First-principles data

* BaPdO₃ in P6₃cm, at 300 kelvin: r2SCAN isotopically pure lattice thermal conductivity 11 W/(m K), isochoric heat capacity 2.19 MJ/(m³ K), heat capacity weighted anharmonic linewidth percent of frequency 1.4, cubic forces at classical thermal displacements percent of harmonic 15
* CoSb3 in Im-3, at 600 K: r2SCAN isotopically pure lattice thermal conductivity 6.0 W/(m K), isochoric heat capacity 1.76 MJ/(m³ K), heat capacity weighted anharmonic linewidth percent of frequency 0.90, cubic forces at classical thermal displacements percent of harmonic 20